Calculated properties

Q: What does EV93 give for Mg2Zn3SSe4(11-20) surface (space group No. 160) (4.0 Å slab)?
A: The surface ionisation energy is 5.5 eV.

Task: estimate the HSE result for K3Ta2S11(001) surface (space group No. 15) (terminated by KS (out of KS2), with S (out of KS2), K, 2 S, KS, Ta2S2, 2 S, 4 S, 2 S, Ta2S2, KS, 2 S, K, KS2, KS2 and K beneath, from the bulk band edges).
Answer: surface ionisation energy 5.3 eV

Q: What does HSE give for the (001) surface of Fe2O2(TeO3) (space group No. 14) (O-terminated, with O and Fe beneath, from the bulk band edges)?
A: The surface ionisation energy is 7.8 eV.

Q: What does HSE give for Sc3MoO6(11-20) surface (space group No. 148) (O-terminated, with Sc beneath, from the bulk band edges)?
A: The surface ionisation energy is 4.6 eV.

Q: What does r²SCAN+D3(BJ)-ATM give for SrGaAlSe4(100) surface (space group No. 125) (3.8 Å slab)?
A: The surface ionisation energy is 6.0 eV.

Q: What does r²SCAN+D3(BJ) give for a sheet of Mg2Ga2S5 (two layers, parallel, S over S)?
A: The ionisation energy is 5.7 eV.

Task: estimate the HSE result for Bi2GeS4(001) surface (space group No. 62) (terminated by 2 S, with Ge beneath, from the bulk band edges).
Answer: surface ionisation energy 6.3 eV

Q: What does r²SCAN+rVV10 give for the (111) surface of vacancy-ordered double perovskite cesium hexachlorostannate(IV) (CsCl3-terminated, with Sn beneath, from the bulk band edges)?
A: The surface ionisation energy is 7.1 eV.

Q: What does r²SCAN+rVV10 give for CsSbSe2(110) surface (space group No. 14) (CsSe-terminated, with SbSe beneath, from the bulk band edges)?
A: The surface ionisation energy is 4.3 eV.

Q: What does HISS give for the (110) surface of Rb2CaBr4 (space group C2/m) (8.2 Å film)?
A: The surface ionisation energy is 7.6 eV.

Task: estimate the HSE result for Ba4SrF10(312) surface (space group No. 87) (Ba4SrF10-terminated, with Ba4SrF10 beneath, from the bulk band edges).
Answer: surface ionisation energy 8.2 eV

Task: estimate the r²SCAN result for Ag3MgF6(001) surface (space group No. 14) (terminated by 2 F, with AgMg beneath, from the bulk band edges).
Answer: surface ionisation energy 6.4 eV

Q: What does r²SCAN give for AgPtGaO4(101) surface (space group No. 74) (Ga-terminated, with Ag beneath, from the bulk band edges)?
A: The surface ionisation energy is 5.5 eV.

Task: estimate the HSE result for CuZnGaSe3(010) surface (space group No. 8) (CuZnGaSe3-terminated, with CuZnGaSe3 beneath, from the bulk band edges).
Answer: surface ionisation energy 5.4 eV

Q: What does r²SCAN give for double perovskite Ba2ZnMoO6(110) surface (terminated by 2 O, with Ba2ZnMoO2 beneath, from the bulk band edges)?
A: The surface ionisation energy is 6.2 eV.

Task: estimate the r²SCAN result for the (0001) surface of aphthitalite (tripotassium sodium disulfate) (terminated by a half layer of K, with O beneath, from the bulk band edges).
Answer: surface ionisation energy 6.4 eV